r2SCAN+rVV10 gives glassy Ca10.3O62.1Al6.9Si20.7 (remark: a learned potential made the glass) a vibrational entropy S_vib at room temperature of 1.90 k_B per atom and a zero point energy EZP of 92.0 meV per atom.
r2SCAN+rVV10 gives Na5Ce3Se8 in R-3m an E_hull of 15 meV per atom, a cohesive energy Ec of 4.24 eV per atom, a density of states at the Fermi level of 0.92 per eV per atom, a γ_band of 34.6 mJ/(mol K²) and a ρ of 4.63 g/cm³.
r²SCAN gives Ti3Al in #194 a heat capacity at constant pressure (T = 300 K) of 92.8 J/(mol K), a specific heat c at room temperature of 0.543 J/g·K and an electronic heat capacity of 2.0 J/(mol K).
r²SCAN predicts that Ca4RhIn in #15 has an E_hull of 0.0 meV per atom, a cohesive energy Ec of 3.12 eV per atom, a density of states at the Fermi level of 0.41 per eV per atom, a γ_band of 5.76 mJ/(mol K²) and a ρ of 3.52 g/cm³.